According to r2SCAN, Co₂Sc₂Si₂C (C2/m) has a ρλ along the worst axis of 26.1 ×10⁻¹⁶ Ω m².